Calculations on a Zn2SnO4(101) [spinel (111)]/Hf2N2S(0001) junction with r²SCAN+rVV10 with HSE06 band edges yield a valence band lineup (Zn2SnO4 measured from Hf2N2S) of -1.92 eV and a conduction band lineup (Zn2SnO4 measured from Hf2N2S) of -0.86 eV.

Calculations on a MgNb2O6(010)/trigonal SiO2(01-11) junction with r²SCAN+rVV10 with HSE06 band edges yield a valence band lineup (MgNb2O6 measured from SiO2) of 0.331 eV and a conduction band lineup (MgNb2O6 measured from SiO2) of -2.35 eV.

With r²SCAN+rVV10 with HSE06 band edges, we obtain for a Li2S(111)/Al2TiO5(010) junction a valence band lineup (Li2S measured from Al2TiO5) of 3.58 eV and a conduction band lineup (Li2S measured from Al2TiO5) of 3.18 eV.

With r²SCAN+rVV10 with HSE06 band edges, we obtain for a LaOF(001)/Ba2ZnO3(001) junction a valence band lineup (LaOF measured from Ba2ZnO3) of -0.55 eV and a conduction band lineup (LaOF measured from Ba2ZnO3) of 1.37 eV.

Calculations on a LiAlSi(110)/CsBr(110) junction with r²SCAN+rVV10 with HSE06 band edges yield a valence band lineup (LiAlSi measured from CsBr) of 3.46 eV and a conduction band lineup (LiAlSi measured from CsBr) of -1.64 eV.

With r²SCAN+rVV10 with HSE06 band edges, we obtain for F-43m CdTe(100) on I-42d AgInTe2(001), fit 2 (remark: not checked against measurements) a valence band lineup (CdTe measured from AgInTe2) of -0.35 eV and a conduction band lineup (CdTe measured from AgInTe2) of 0.15 eV.

Calculations on a SiSe2(100)/TiO2(100) [P42/mnm] junction with r²SCAN+rVV10 with HSE06 band edges yield a valence band lineup (SiSe2 measured from TiO2) of 1.95 eV and a conduction band lineup (SiSe2 measured from TiO2) of 1.24 eV.

With r²SCAN+rVV10 with HSE06 band edges, we obtain for a Bi2In4S9(100)/In4Se3(100) junction a valence band lineup (Bi2In4S9 measured from In4Se3) of -2.18 eV and a conduction band lineup (Bi2In4S9 measured from In4Se3) of -0.496 eV.